DFT results

Compound, Space group, Theory, Calculated band gap [eV]
potassium zinc arsenide KZnAs, #187, HSE06, 1.1